DFT results

DFT (r2SCAN) predicts that AuGa$_{2}$ [Fm$\bar{3}$m] has a unit-cell volume (12 atoms) of 227.1 Å³.
DFT (PBEsol) gives HgMgSe$_{2}$ [P3m1] a volume of the conventional unit cell of 220.2 Å³ and a number of formula units Z of 2.
DFT (r2SCAN) predicts that BaGaSi [P4/nmm] has a conventional cell volume of 167.0 Å³ and a number of formula units Z of 2.
r²SCAN+D3(BJ) predicts that N [C2/c] has a unit cell volume of 159.4 Å³ and a number of atoms in the cell of 8.
r²SCAN+D3(BJ) gives C$_{5}$H$_{12}$N$_{2}$S [P2$_{1}$/c] (remark: doubtful: two programs disagree under rVV10) a volume of the unit cell (Z = 4) of 700.5 Å³.
DFT (r2SCAN) gives hcp Al a unit cell volume of 32.06 Å³, a number of atoms in the cell of 2 and a volume per atom of 16.03 Å³.
r²SCAN+rVV10 gives ThNTe [P4/nmm] a cell volume V (Z = 2) of 134.0 Å³.
AM05 predicts that BaLu2O4 [Fd-3m] has a volume of the unit cell of 935.9 Å³ and a number of atoms in the cell of 56.
r²SCANh gives FeB-type YPt a unit-cell volume of 176.0 Å³, a number of atoms in the cell of 8 and a volume per atom of 22.00 Å³.
hybrid DFT (HSE06) predicts that CdMg2Se3 [Immm] has a unit cell volume of 255.7 Å³ and a number of atoms in the cell of 12.
DFT (r2SCAN) predicts that Zr4Hf3TiGe4 [I-42m] has a unit cell volume of 467.3 Å³ and a number of formula units Z of 2.
MACE-MPA-0 (machine-learned potential) predicts that Zn$_{2}$InAl$_{3}$O$_{8}$ [Cm] has a volume of the conventional unit cell of 323.8 Å³ and a number of atoms in the cell of 28.
DFT (r2SCAN) gives Sc$_{2}$Zr$_{3}$N$_{4}$ [P$\bar{3}$m1] a cell volume V (Z = 1) of 118.2 Å³.
r²SCAN+rVV10 predicts that BaAg$_{2}$SiTeS$_{3}$ [P1] has a unit cell volume (8 atoms) of 198.2 Å³.
DFT (PBEsol) gives La$_{3}$AlS$_{6}$ [P3m1] a unit-cell volume (Z = 1) of 236.2 Å³.
DFT (r2SCAN) gives MgAg [R-3m] a unit cell volume (hexagonal axes) of 107.7 Å³ and a number of formula units Z of 3.